Calculated properties

## NaYbAsS₄ (Ama2, No. 40)
r2SCAN results
conventional cell volume (28 atoms): 636.4 Å³

## TaNbBi₂ (Imm2, No. 44)
PBE results
conventional cell volume: 185.7 Å³
number of formula units Z: 2

## PdO₂ (P3̄m1, No. 164)
r2SCAN+D3(BJ) results
conventional cell volume: 33.80 Å³
number of formula units Z: 1
volume per atom: 11.27 Å³

## ZrTiS4 (Imma)
vdW-DF2 results
conventional cell volume: 557.9 Å³
number of formula units Z: 4

## La4CoTe (C2/c)
r2SCAN results
conventional cell volume (Z = 4): 779.3 Å³
volume per atom: 32.47 Å³

## LiTi₃Ir₂Ga₃ (P6̄2m, No. 189)
r2SCAN results
conventional cell volume (Z = 1): 133.3 Å³

## ordered Bi₂Te₂Se₀.₅S₀.₅ (P2/m, No. 10)
r2SCAN+rVV10 results
conventional cell volume: 324.4 Å³
number of atoms in the cell: 10

## B-Ta₂O₅
r2SCAN results
conventional cell volume: 336.8 Å³
number of atoms in the cell: 28
volume per atom: 12.03 Å³

## KBe4As3 (P4/mmm)
PBEsol+D3 results
conventional cell volume (Z = 1): 132.7 Å³

## Ti₂CN (P6̄m2, No. 187)
optB88-vdW results
conventional cell volume (Z = 1): 46.51 Å³
volume per atom: 11.63 Å³

## MgZnCdGe₃As₆ (P1, No. 1)
HSE12s results
conventional cell volume: 290.2 Å³
number of atoms in the cell: 12
volume per atom: 24.18 Å³

## MnNi8Zn3N3 (Pmma)
r2SCAN results
conventional cell volume (30 atoms): 315.9 Å³

## YRu₂ (Fd3̄m, No. 227)
r2SCAN results
conventional cell volume: 423.8 Å³
number of formula units Z: 8

## UPTe (I4/mmm, No. 139)
r2SCAN results
conventional cell volume: 293.2 Å³
number of atoms in the cell: 12

## Ni₂Si (Pmmn, No. 59)
MACE-MPA-0 (machine-learned potential) results
conventional cell volume (6 atoms): 66.45 Å³
volume per atom: 11.08 Å³

## rock-salt SrO (Fm3̄m, No. 225)
r2SCANh results
conventional cell volume (Z = 4): 136.7 Å³